First-principles data

[r2SCAN meta-GGA] AcN [Fm-3m]: density = 9.44 g/cm³, cohesive energy = 5.44 eV/atom, states at Fermi level = 0.033 per eV per atom
[DFT (PBEsol)] YTa2NbO6 [Cmcm]: density = 8.48 g/cm³, energy above competing phases = -3 meV/atom
[r2SCAN meta-GGA] monoclinic ReNaSiO6 [P2_1]: density = 3.54 g/cm³, energy above competing phases = 178 meV/atom, cohesive energy = 5.52 eV/atom
[r2SCAN meta-GGA] monoclinic Ti9Na2N12 [C2/m]: density = 4.29 g/cm³, energy above competing phases = 44 meV/atom, cohesive energy = 6.03 eV/atom, states at Fermi level = 0.25 per eV per atom
[r2SCAN+rVV10] amorphous Ge22S78 (remark: a learned potential made the glass): density = 2.386 g/cm³, Young's modulus = 10.276 GPa, mean coordination = 2.440, mean bond length = 2.188 Å, formation energy = -0.164 eV/atom
[r2SCAN meta-GGA] orthorhombic Ag5Ti2B2 [Pmmn]: density = 8.42 g/cm³, energy above competing phases = 47 meV/atom, cohesive energy = 4.36 eV/atom, states at Fermi level = 0.36 per eV per atom
[r2SCAN meta-GGA] Ti(CO3)2 [P21/c]: density = 2.67 g/cm³, energy above competing phases = 47 meV/atom, cohesive energy = 6.08 eV/atom
[r2SCAN meta-GGA] Ca7Ge3N2 [C2/m]: density = 3.26 g/cm³, energy above competing phases = -12 meV/atom, cohesive energy = 3.84 eV/atom, states at Fermi level = 0.24 per eV per atom
[r2SCAN+rVV10] monoclinic TiNiTe4 [P2_1/m]: density = 6.61 g/cm³, energy above competing phases = 50 meV/atom, cohesive energy = 3.79 eV/atom, states at Fermi level = 0.51 per eV per atom
[r2SCAN meta-GGA] orthorhombic InAuGeS3 [Cmcm]: density = 6.16 g/cm³
[r2SCAN meta-GGA] InAlSeS2 [Cmc21]: density = 3.90 g/cm³, energy above competing phases = 28 meV/atom, cohesive energy = 3.84 eV/atom
[DFT (PBEsol)] C40 VSi2 [P6422]: density = 4.77 g/cm³, energy above competing phases = -208 meV/atom, states at Fermi level = 0.70 per eV per atom; vs lab value: density 4.63 g/cm³ (C40)
[r2SCAN+rVV10] (HfO2)0.89(ZrO2)0.11 glass (remark: a learned potential made the glass): density = 9.02 g/cm³
[r2SCAN+rVV10] monoclinic IrTe2 [C2/m]: density = 10.37 g/cm³, energy above competing phases = -59 meV/atom, cohesive energy = 4.54 eV/atom, states at Fermi level = 0.17 per eV per atom; vs lab value: IrTe2 (P-3m1): density 10.3 g/cm³ (X-ray density)
[r2SCAN+rVV10] 39.9Y2O3·60.1ZrO2 glass (remark: a learned potential made the glass): density = 5.292 g/cm³, Young's modulus = 129.194 GPa, mean coordination of the cations = 6.384, mean bond length = 2.224 Å, formation energy = -3.778 eV/atom
[r2SCAN meta-GGA] hexagonal HgPdLa [P-62m]: density = 10.38 g/cm³, energy above competing phases = -20 meV/atom, cohesive energy = 3.62 eV/atom, states at Fermi level = 0.70 per eV per atom
[r2SCAN+rVV10] monoclinic Ga2Sb2C4N2H16S7 [C2/c]: density = 2.63 g/cm³, energy above competing phases = 32 meV/atom, cohesive energy = 3.72 eV/atom
[r2SCAN+rVV10] 37Al2O3·43.8HfO2·19.2MgO glass (remark: a learned potential made the glass): density = 5.595 g/cm³, Young's modulus = 142.338 GPa, mean coordination of the cations = 5.164, mean bond length = 1.952 Å, formation energy = -3.366 eV/atom
[r2SCAN meta-GGA] orthorhombic GaAg7 [Fmmm]: density = 10.02 g/cm³, mean distance to the nearest neighbour = 2.856 Å, lattice constant a = 5.794 Å, lattice constant b = 8.175 Å, lattice constant c = 11.54 Å, mean distance from the Ga site to its 12 nearest neighbours = 2.879 Å
[r2SCAN meta-GGA] triclinic Ge2WO5 [P-1]: density = 7.21 g/cm³, cohesive energy = 5.51 eV/atom
[r2SCAN meta-GGA] NaScIrH6 [F-43m]: density = 5.53 g/cm³, energy above competing phases = 44 meV/atom, cohesive energy = 3.39 eV/atom, states at Fermi level = 0.21 per eV per atom
[r2SCAN meta-GGA] trigonal CuCa2Se3 [P3m1]: density = 4.39 g/cm³, energy above competing phases = 28 meV/atom, cohesive energy = 4.20 eV/atom, states at Fermi level = 0.24 per eV per atom
[r2SCAN+rVV10] orthorhombic TmTe5 [Cmcm]: density = 6.32 g/cm³, energy above competing phases = 79 meV/atom, states at Fermi level = 0.27 per eV per atom
[r2SCAN meta-GGA] monoclinic AlCuGeSiN4 [Pc]: density = 4.94 g/cm³, energy above competing phases = 66 meV/atom, cohesive energy = 5.16 eV/atom
[DFT (PBEsol)] CoPt7 [Fm-3m]: density = 20.25 g/cm³, mean distance to the nearest neighbour = 2.744 Å, lattice constant a = 7.760 Å, mean distance from the Pt site to its 12 nearest neighbours = 2.744 Å
[r2SCAN meta-GGA] monoclinic OsScPb2O6 [C2/m]: density = 9.52 g/cm³, energy above competing phases = 16 meV/atom, cohesive energy = 5.37 eV/atom
[r2SCAN+rVV10] tetragonal InLiP2 [P-42_1m]: density = 3.39 g/cm³, energy above competing phases = 67 meV/atom, cohesive energy = 3.26 eV/atom
[r2SCAN meta-GGA] β-Ni5LaH7: density = 6.88 g/cm³
[r2SCAN+rVV10] monoclinic VInTe3 [P2_1/m]: density = 5.92 g/cm³, energy above competing phases = 75 meV/atom, cohesive energy = 3.45 eV/atom, states at Fermi level = 0.41 per eV per atom
[r2SCAN meta-GGA] hexagonal Ru2Tm [P6_3/mmc]: density = 12.00 g/cm³, energy above competing phases = -93 meV/atom, states at Fermi level = 0.99 per eV per atom
[r2SCAN meta-GGA] cubic Th31Y [Pm-3m]: density = 11.74 g/cm³, energy above competing phases = 9 meV/atom, cohesive energy = 5.86 eV/atom, states at Fermi level = 1.20 per eV per atom
[r2SCAN+rVV10] 59SiO2·15.6B2O3·25.4GeO2 glass (remark: a learned potential made the glass): density = 2.529 g/cm³, Young's modulus = 49.421 GPa, mean coordination of the cations = 3.728, mean bond length = 1.594 Å, formation energy = -2.563 eV/atom